* Ge<sub>2</sub>OF<sub>2</sub> (space group No. 12), positive charge carriers (holes): HSE06+SOC S at carrier concentration 1e+18 cm⁻³ and T = 300 K 630 μV K⁻¹, S at carrier concentration 1e+19 cm⁻³ and T = 300 K 432 μV K⁻¹, S at carrier concentration 1e+20 cm⁻³ and T = 300 K 243 μV K⁻¹, S at carrier concentration 1e+21 cm⁻³ and T = 300 K 92 μV K⁻¹
* YZnGe (space group No. 194), positive charge carriers (holes): r2SCAN+SOC (remark: The undoped crystal's own electrons and holes change the coefficient by 10 μV/K or more up to 10²¹ per cm³ at 300 K, up to 10²¹ at 600 K and up to 10²¹ at 900 K, and the second set's often at heavier doping and lower temperature too. Those values, of which some even have their sign reversed, hang on the overlap, and on giving electrons and holes the same relaxation time. r2SCAN can close a real gap. HSE06 gives these bands no gap) S at carrier concentration 1e+20 cm⁻³ and T = 300 K -8 μV K⁻¹, S at carrier concentration 1e+21 cm⁻³ and T = 300 K -7 μV K⁻¹